[r²SCAN] ZnAg3Y4 in Pmm2: ρλ along the worst axis = 24.9 ×10⁻¹⁶ Ω m², transport spin polarization Pt = 3 %
[HSE06] Na2ZnNb4O8 in R-3m: mean atomic volume = 11 A^3/atom
[r2SCAN+U] CrZnBi2O6 in P1: energy above hull (E_hull) = 86 meV per atom, ρ_calc = 8.23 g/cm^3, formation energy E_f calculated with spin–orbit coupling (SOC) = -1.525 eV/atom
[r²SCAN] ZnPtNiZr in F-43m: imaginary part of the interband dielectric function at 3 eV = 12, imaginary part of the interband dielectric function at 5 eV = 11
[r2SCAN+rVV10] NaAg2ICl6 in P1: average volume of sodium atoms by Bader partitioning = 9.2 Å³, average volume of silver atoms by Bader partitioning = 21.5 Å³, average volume of iodine atoms by Bader partitioning = 28.2 Å³, average volume of chlorine atoms by Bader partitioning = 30.0 Å³
[r2SCAN+rVV10] Ag3BrCl3 in P21/m: minimum Ag–Cl interatomic distance = 2.57 Å, minimum Ag–Br interatomic distance = 2.60 Å
[r2SCAN+rVV10 shifted to the HSE06 gap] C11H14N4O7 in P-1: static index of refraction (electronic only) = 1.85, electronic dielectric constant = 3.41, 589 nm refractive index = 1.97, birefringence Δn at long wavelengths = 0.447, birefringence at 589 nm = 0.591, Abbe's number = 6.5
[r2SCAN+rVV10] tetragonal W2B(001) deposited on orthorhombic BaB2Se6(001): minimum atom–atom distance between film and substrate = 2.46 Å, potential step due to the interface dipole = 0.78 eV
[r2SCAN+rVV10] C14H18MgO in C2/c: EFG Vzz (Mg) = 1.20 ×10²¹ V/m², asymmetry parameter η of the Mg EFG tensor = 0.70, magnitude of CQ(Mg) = 5.80 MHz, Mg NQR frequency ν_NQR (highest line) = 1.61 MHz, EFG Vzz (O) = -19.7 ×10²¹ V/m², asymmetry parameter η of the O EFG tensor = 0.77
[HSE06] Hf4C3S in R-3m, neutral O interstitial, 32-atom supercell, referenced to the pure elements (remark: doubtful: it includes the strain energy of another functional's geometry): E_form = -0.5 eV
[r²SCAN] Na6S2O8ClF in Fm-3m: minimum S–O interatomic distance = 1.48 Å, minimum Na–F interatomic distance = 2.23 Å, minimum Na–Cl interatomic distance = 2.79 Å
[r2SCAN+U] CoNiAgF6 in C2/c: ratio of bulk modulus to shear modulus = 3.18, speed of sound (longitudinal) = 4.07 km/s, transverse acoustic velocity = 1.92 km/s, vm = 2.16 km/s, ΘD = 271 K, κ_min = 0.79 W/mK
[PET-OMat-S (machine-learned potential)] PtPdNb2Ge2 in Pmc21: bulk elastic modulus = 187 GPa
[r²SCAN] SrSi2-type BaSi2, temperature: 300 K: third-order force as a percentage of the second-order force for classical thermal displacements = 22, percentage of the inverse lifetime of heat-carrying phonons due to four-phonon collisions = 5, percentage of κ_lat carried by phonon coherences = 4
[r2SCAN+rVV10] TaN(10-10) (P-6m2) deposited on cubic Cs2SnCl6(100) (remark: this method failed a lab check: work of separation): interface separation energy = 0.187 J m⁻²
[r2SCAN+rVV10] AlLa2SrO in P4/mmm: minimum La–O interatomic distance = 2.52 Å, minimum Sr–O interatomic distance = 2.53 Å, minimum Sr–Al interatomic distance = 3.57 Å